* GeP, sheet, two layers, parallel, P over a deeper P: rVV10 interlayer binding energy of the bilayer 0.378 J m-2